Computed values

Ba2Au2BiAs (P-6m2) was studied in r²SCAN+rVV10, where its mean Bader basin volume (Ba) equals 27.2 Å³, its mean Bader basin volume (Au) equals 29.7 Å³, its mean Bader basin volume (Bi) equals 34.8 Å³ and its mean Bader basin volume (As) equals 30.0 Å³.

Ga1 Mn2 V1(110) surface (Fm3̄m, #225) (8.1 Å thick film) was studied in r²SCAN (remark: doubtful), where its mean distance to the nearest neighbour equals 2.590 Å, its distance between the film's outermost nuclei equals 6.458 Å and its shortest distance between two atoms equals 2.559 Å.

Within r²SCAN+U+rVV10, I6 In2 Rb1 Ti1 (P1, #1) is found to have a formation energy of -0.9 eV per atom.

Within r²SCAN, Cl4 Ga1 Li1(010) surface (P2₁/c, #14) (terminated by 2 Cl (out of GaCl₃), with GaCl (out of GaCl₃), Cl, Li, Li, Cl, GaCl₃, GaCl₃ and Cl beneath) is found to have a surface energy of 0.1 J/m².

Fe1 Nb1 Rb1 S3 (P2₁/m, #11) was studied in r²SCAN, where its energy above hull equals 35 meV/atom, its cohesive energy equals 4.62 eV/atom and its density equals 4.17 g/cm³.

Hf1 I2 O1 (R3m, #160) (1.5 GPa) was studied in r²SCAN+D3(BJ), where its median energy of the optical transitions equals 5.310 eV.

Within SCAN, fluorite CdF2 (Fm-3m) is found to have an elastic constant C33 of 192 GPa, an elastic constant C44 of 25.5 GPa and an elastic constant C66 of 25.5 GPa. In the lab, CdF2 (Fm-3m) shows a C44 of 22 GPa (fluorite, single crystal, 295 K).

Within r²SCAN, Au1 Cu1 La2 (Amm2, #38) is found to have a bulk modulus of 60 GPa.

F6 Ir1 Pd1 (P3̄1c, #163) was studied in r²SCAN shifted to the HSE06 gap, where its refractive index at long wavelengths equals 2.04, its electronic permittivity equals 4.15, its refractive index at 589 nm equals 2.45, its birefringence at long wavelengths equals 0.143, its birefringence at 589 nm equals 0.386 and its onset of direct absorption at 1 per μm equals 2.08 eV.

Within r²SCAN+rVV10, FrKTe2 (P-62m) is found to have a nearest neighbours (Te–Te) of 2.77 Å, a nearest neighbours (K–Te) of 3.68 Å and a nearest neighbours (Fr–Te) of 3.82 Å.

Within r²SCAN, Cu2 Si2 Yb1 (I4/mmm, #139) is found to have a width of hyperbolic range of 0.00 eV and a mean interband ε2 from 800 to 2500 nm of 36.

Within r²SCAN, La4MgZn2Ga (R-3m) (remark: metallic, and in good metals electrons carry most of the heat) is found to have a bulk over shear modulus of 2.09, a longitudinal sound speed of 3.55 km/s, a transverse sound speed of 1.92 km/s, a mean sound speed of 2.14 km/s, a Debye temperature of 210 K and a minimum lattice thermal conductivity of 0.45 W/(m K).